rhombohedral yttrium manganese tin oxide (Y₂MnSnO₆) (R3, no. 146) | r²SCAN+U | constant-volume heat capacity (Cv, 50 K) 28 J/(mol K) | constant-volume heat capacity (Cv, 100 K) 83 J/(mol K) | constant-volume heat capacity (Cv, 200 K) 162 J/(mol K) | constant-volume heat capacity (Cv, 298 K) 200 J/(mol K) | constant-volume heat capacity (Cv, 600 K) 235 J/(mol K) | constant-volume heat capacity (Cv, 1000 K) 244 J/(mol K)